[r²SCAN+rVV10] Na2MgSiO4 (Pc), (010) surface (remark: about 0.4 eV less on a face of like energy): E_vac − E_CBM (semilocal DFT) = 1.28 eV, surface ionization energy (IE) calculated with a semilocal XC functional = 5.83 eV
[r²SCAN+rVV10] monoclinic CLaN2O2Y (P2/m), (111)-oriented surface: E_vac − E_CBM (semilocal DFT) = 1.40 eV, surface ionization energy (IE) calculated with a semilocal XC functional = 5.45 eV
[r²SCAN+rVV10] monoclinic HO4SeY3 (C2), (001)-oriented surface: E_vac − E_CBM (semilocal DFT) = -0.15 eV, surface ionization energy (IE) calculated with a semilocal XC functional = 2.34 eV
[r²SCAN+U+rVV10] trigonal CrHfMnO7 (P-31c), (0001)-oriented surface: E_vac − E_CBM (semilocal DFT) = 6.57 eV, surface ionization energy (IE) calculated with a semilocal XC functional = 9.16 eV
[r2SCAN meta-GGA] orthorhombic GaLaO3, (121)-oriented surface: E_vac − E_CBM (semilocal DFT) = 2.33 eV, surface ionization energy (IE) calculated with a semilocal XC functional = 6.75 eV
[r2SCAN meta-GGA] tetragonal CaCu2O4 (I4_1/a), (001)-oriented surface (remark: about 0.8 eV more on a face of like energy; a learned potential puts a cut that couldn't be used 0.13 J/m² lower): E_vac − E_CBM (semilocal DFT) = 4.84 eV, surface ionization energy (IE) calculated with a semilocal XC functional = 5.81 eV